Simulation summary

We ran r²SCAN with HSE06 band edges on a vacancy on the bismuth sublattice in VZn$_2$BiO$_6$ in P$\bar{1}$ (growth conditions giving the lowest defect formation energy) and found that its ΔE$_f$(q = +1) with the Fermi energy at the VBM is 2.99 eV, its ΔE$_f$(q = 0) with the Fermi energy at the VBM is 4.39 eV, its ΔE$_f$(q = -1) with the Fermi energy at the VBM is 6.11 eV, its ΔE$_f$(q = -2) with the Fermi energy at the VBM is 7.36 eV and its ΔE$_f$(q = -3) with the Fermi energy at the VBM is 9.41 eV.
When a niobium-on-zirconium substitution in orthorhombic perovskite ZrCaS$_3$ (growth conditions giving the lowest defect formation energy) is calculated with r²SCAN with HSE06 band edges (remark: further charges may be stable), the ΔE$_f$(q = +1) with the Fermi energy at the VBM is -0.44 eV, the ΔE$_f$(q = 0) with the Fermi energy at the VBM is 1.00 eV, the ΔE$_f$(q = -1) with the Fermi energy at the VBM is 2.74 eV and the ΔE$_f$(q = -2) with the Fermi energy at the VBM is 4.76 eV.
When a nitrogen-on-silicon substitution in orthorhombic Sr$_2$Si (growth conditions giving the lowest defect formation energy) is calculated with r²SCAN with HSE06 band edges, the ΔE$_f$(q = +1) with the Fermi energy at the VBM is 0.58 eV, the ΔE$_f$(q = 0) with the Fermi energy at the VBM is 1.22 eV, the ΔE$_f$(q = -1) with the Fermi energy at the VBM is 2.15 eV and the ΔE$_f$(q = -2) with the Fermi energy at the VBM is 3.33 eV.
When a native copper interstitial in chalcopyrite GaCuSe$_2$ (growth conditions giving the lowest defect formation energy) is calculated with r²SCAN with HSE06 band edges, the ΔE$_f$(q = +1) with the Fermi energy at the VBM is 0.74 eV, the ΔE$_f$(q = 0) with the Fermi energy at the VBM is 2.08 eV and the ΔE$_f$(q = -1) with the Fermi energy at the VBM is 3.95 eV.
When a vacancy on the oxygen sublattice in Al$_{11}$O$_{15}$N in P1 (1a position (0.5, 1.0, 0.25), optimal growth conditions for forming this defect) is calculated with r²SCAN with HSE06 band edges (remark: further charges may be stable), the ΔE$_f$(q = +2) with the Fermi energy at the VBM is -4.06 eV, the ΔE$_f$(q = +1) with the Fermi energy at the VBM is -1.58 eV and the ΔE$_f$(q = 0) with the Fermi energy at the VBM is 1.49 eV.
We ran r²SCAN with HSE06 band edges on a native arsenic interstitial in Mg$_5$BaAs$_4$ in P$\bar{3}$m1 (growth conditions giving the lowest defect formation energy) (remark: further charges may be stable) and found that its ΔE$_f$(q = +1) with the Fermi energy at the VBM is 0.96 eV, its ΔE$_f$(q = 0) with the Fermi energy at the VBM is 1.77 eV and its ΔE$_f$(q = -1) with the Fermi energy at the VBM is 2.40 eV.
When a sodium-on-potassium antisite defect in GaNa$_3$K$_6$Sb$_4$ in P6$_3$/mmc (growth conditions giving the lowest defect formation energy) is calculated with r²SCAN+rVV10 with HSE06 band edges (remark: further charges may be stable), the ΔE$_f$(q = +1) with the Fermi energy at the VBM is 0.03 eV, the ΔE$_f$(q = 0) with the Fermi energy at the VBM is 0.17 eV and the ΔE$_f$(q = -1) with the Fermi energy at the VBM is 1.65 eV.
We ran r²SCAN with HSE06 band edges on a tantalum-on-silver antisite defect in Ta$_4$Ag$_2$O$_{11}$ in R$\bar{3}$c (equilibrated with the crystal's decomposition phases) (remark: further charges may be stable) and found that its ΔE$_f$(q = +4) with the Fermi energy at the VBM is -4.62 eV and its ΔE$_f$(q = +2) with the Fermi energy at the VBM is 2.76 eV.
We ran r²SCAN with HSE06 band edges on a selenium-on-antimony substitution in PtDySb in F$\bar{4}$3m (growth conditions giving the lowest defect formation energy) and found that its ΔE$_f$(q = +1) with the Fermi energy at the VBM is 1.29 eV and its ΔE$_f$(q = 0) with the Fermi energy at the VBM is 2.06 eV.
We ran r²SCAN with HSE06 band edges on N on Se's site in Cu2HgSiSe3S in Cm (site 4b at 0.13 0.22 0.75, in the growth that favours it most) and found that its ΔE$_f$(q = 0) with the Fermi energy at the VBM is 3.48 eV and its ΔE$_f$(q = -1) with the Fermi energy at the VBM is 3.53 eV.
We ran r²SCAN with HSE06 band edges on an aluminum-on-magnesium substitution in ZnMgSeS in R3m (growth conditions giving the lowest defect formation energy) and found that its ΔE$_f$(q = +1) with the Fermi energy at the VBM is -1.80 eV, its ΔE$_f$(q = 0) with the Fermi energy at the VBM is 1.18 eV and its ΔE$_f$(q = -1) with the Fermi energy at the VBM is 4.82 eV.
We ran r²SCAN with HSE06 band edges on a native oxygen interstitial in Mo$_5$Bi$_{14}$O$_{36}$ in C2 (growth conditions giving the lowest defect formation energy) (remark: further charges may be stable) and found that its ΔE$_f$(q = 0) with the Fermi energy at the VBM is 2.03 eV, its ΔE$_f$(q = -1) with the Fermi energy at the VBM is 3.42 eV and its ΔE$_f$(q = -2) with the Fermi energy at the VBM is 4.63 eV.
When Cd vacancy in Mg2Cd2TeSe3 in C2 (in the growth that favours it most) is calculated with r²SCAN+rVV10 with HSE06 band edges, the ΔE$_f$(q = +4) with the Fermi energy at the VBM is 2.07 eV, the ΔE$_f$(q = +3) with the Fermi energy at the VBM is 1.44 eV, the ΔE$_f$(q = +2) with the Fermi energy at the VBM is 1.18 eV, the ΔE$_f$(q = 0) with the Fermi energy at the VBM is 2.57 eV, the ΔE$_f$(q = -1) with the Fermi energy at the VBM is 3.00 eV and the ΔE$_f$(q = -2) with the Fermi energy at the VBM is 4.59 eV.
When interstitial O in In(SeO3)(OH) in P-1 (in the growth that favours it most) is calculated with r²SCAN with HSE06 band edges (remark: further charges may be stable), the ΔE$_f$(q = 0) with the Fermi energy at the VBM is 0.98 eV and the ΔE$_f$(q = -2) with the Fermi energy at the VBM is 7.93 eV.
When a fluorine-on-oxygen substitution in W$_2$InAgO$_8$ in P2/c (4g site at (0.37, 0.4, 0.45), under growth conditions most favorable to the defect) is calculated with r²SCAN with HSE06 band edges (remark: further charges may be stable), the ΔE$_f$(q = +1) with the Fermi energy at the VBM is -0.89 eV and the ΔE$_f$(q = 0) with the Fermi energy at the VBM is 1.78 eV.
When Se vacancy in WSeS in P-3m1 (site 2d at 1/3 2/3 0.44, in the growth that favours it most) is calculated with r²SCAN+rVV10 with HSE06 band edges, the ΔE$_f$(q = 0) with the Fermi energy at the VBM is 1.83 eV, the ΔE$_f$(q = -1) with the Fermi energy at the VBM is 3.09 eV and the ΔE$_f$(q = -2) with the Fermi energy at the VBM is 4.06 eV.
We ran r²SCAN with HSE06 band edges on a magnesium-on-copper substitution in Cu$_2$SiS$_3$ in Cmc2$_1$ (growth conditions giving the lowest defect formation energy) and found that its ΔE$_f$(q = +1) with the Fermi energy at the VBM is 0.00 eV.
When Li on Mg's site in Mg2AsN3 in Cmc21 (in equilibrium with the phases into which the crystal would decompose) is calculated with r²SCAN with HSE06 band edges (remark: further charges may be stable), the ΔE$_f$(q = 0) with the Fermi energy at the VBM is 2.59 eV and the ΔE$_f$(q = -1) with the Fermi energy at the VBM is 3.62 eV.
When a native aluminum interstitial in AlGa$_7$O$_{12}$ in P$\bar{1}$ (growth conditions giving the lowest defect formation energy) is calculated with r²SCAN with HSE06 band edges (remark: further charges may be stable), the ΔE$_f$(q = +3) with the Fermi energy at the VBM is -5.58 eV.
We ran r²SCAN with HSE06 band edges on a native sodium interstitial in ErNaO$_2$ in C2/c (growth conditions giving the lowest defect formation energy) (remark: further charges may be stable) and found that its ΔE$_f$(q = +1) with the Fermi energy at the VBM is -1.94 eV.
We ran r²SCAN+rVV10 with HSE06 band edges on Cu vacancy in La3CuGeSe7 in P63 (in the growth that favours it most) (remark: further charges may be stable) and found that its ΔE$_f$(q = +1) with the Fermi energy at the VBM is 1.03 eV, its ΔE$_f$(q = 0) with the Fermi energy at the VBM is 0.84 eV and its ΔE$_f$(q = -1) with the Fermi energy at the VBM is 1.05 eV.
When a tellurium-on-iodine substitution in La$_2$GeI$_2$ in R$\bar{3}$m (growth conditions giving the lowest defect formation energy) is calculated with r²SCAN+rVV10 with HSE06 band edges, the ΔE$_f$(q = 0) with the Fermi energy at the VBM is 1.66 eV and the ΔE$_f$(q = -1) with the Fermi energy at the VBM is 1.71 eV.
When a lanthanum-on-zinc antisite defect in PdZnLa$_2$O$_6$ in P2$_1$/c (equilibrated with the crystal's decomposition phases) is calculated with r²SCAN with HSE06 band edges (remark: further charges may be stable), the ΔE$_f$(q = +1) with the Fermi energy at the VBM is 0.56 eV.
We ran r²SCAN with HSE06 band edges on interstitial phosphorus in α-Al$_2$O$_3$ in R$\bar{3}$c (growth conditions giving the lowest defect formation energy) and found that its ΔE$_f$(q = 0) with the Fermi energy at the VBM is 11.61 eV and its ΔE$_f$(q = -1) with the Fermi energy at the VBM is 16.16 eV.